First-principles data

Within r2SCAN meta-GGA, zinc metagermanate [Amm2] (+1% uniaxial strain along [010]) is found to have a longest Zn bond length in the first coordination shell of 2.105 angstrom and a mean lateral strain ε_lat of -0.381 %.
Within r²SCAN+rVV10, Rb2TcBr2Cl4 [I4/mmm] is found to have a convex hull distance ΔE_hull of 4 meV atom⁻¹, a cohesive energy (E_coh) of 3.44 eV/atom and a ρ of 3.72 g/cc.
MnPd2Cu [P4/mmm] was studied in r2SCAN meta-GGA, where its first-neighbor distance r(Mn–Pd) equals 2.66 angstrom and its first-neighbor distance r(Pd–Cu) equals 2.66 angstrom.
Within PBEsol+D3(BJ), BaBiAsO6 [P312] is found to have a V/N of 15.5 Å³ per atom.